Computed values

Pb₃Cu₂SSe₄ [R3m, #160] was studied in DFT (PBEsol), where its unit cell volume (hexagonal axes, Z = 3) equals 660.4 Å³.
ZrNb₂O₅ [P1̄, #2] was studied in DFT (r2SCAN), where its unit cell volume equals 407.7 Å³ and its number of atoms in the cell equals 32.
Within PET-OMAD-S (machine-learned potential), Pb4SSeTe2 [C2/m] is found to have a unit cell volume (16 atoms) of 481.9 Å³ and a volume per atom of 30.12 Å³.
TmCu4Ag [F-43m] was studied in DFT (r2SCAN), where its unit cell volume equals 347.0 Å³ and its number of atoms in the cell equals 24.
C₄H₁₂N₂O₁₃Si₆ [C2/c, #15] was studied in r2SCAN+rVV10, where its unit cell volume equals 1456 Å³ and its number of atoms in the cell equals 148.
Within DFT (r2SCAN), InSc₃O₆ [Pm, #6] is found to have a unit cell volume (10 atoms) of 126.2 Å³.
Within DFT (PBEsol), Sc₄TiN₄ [I4/m, #87] is found to have a unit cell volume (Z = 2) of 216.5 Å³.
Within DFT (r2SCAN), Pb₅Se₂Te₃ [R3̄m, #166] is found to have a unit cell volume (hexagonal axes) of 978.4 Å³ and a number of formula units Z of 3.
Sc2SbO2 [I4/mmm] was studied in DFT (r2SCAN), where its unit cell volume equals 165.4 Å³ and its number of formula units Z equals 2.
Pt₂Pd₄GeSi₂ [Amm2, #38] was studied in DFT (PBE), where its unit cell volume (Z = 2) equals 270.5 Å³.
TiNiAl2 [I4/mmm] was studied in MEAM (force field) (remark: doubtful: it relaxed to a cell whose proportions differ from the given one's by over 8%), where its unit cell volume (Z = 2) equals 120.1 Å³.
CuAgCdSnSe₄ [C2, #5] was studied in DFT (r2SCAN), where its unit cell volume (Z = 2) equals 419.7 Å³.
Sr5Sn2Ge [Ima2] was studied in DFT (r2SCAN), where its unit cell volume equals 1161 Å³ and its number of formula units Z equals 4.
KBH4 [F-43m] was studied in r2SCAN+rVV10, where its unit cell volume equals 324.7 Å³ and its number of formula units Z equals 4.
Within hybrid DFT (HSE06), Zr4AlC2P [P-6m2] is found to have a unit cell volume of 131.5 Å³ and a number of atoms in the cell of 8.
Na₄HgP₂ [R3̄m, #166] was studied in DFT (LDA), where its unit cell volume (hexagonal axes) equals 517.9 Å³ and its number of atoms in the cell equals 21.